Calculated properties

When ordered CdSe0.5S0.5 in P3m1 is calculated with the Bethe-Salpeter equation for an X-ray absorption spectrum (on r2SCAN's bands), the cross-section at the first peak of the S K edge by the Bethe-Salpeter equation is 0.32 Mb.
We ran the Bethe-Salpeter equation for an X-ray absorption spectrum (on r2SCAN's bands) on (SF3)(BF4) in P3_1 (element: S) and found that its cross-section at the first peak of the S K edge by the Bethe-Salpeter equation is 1.48 Mb.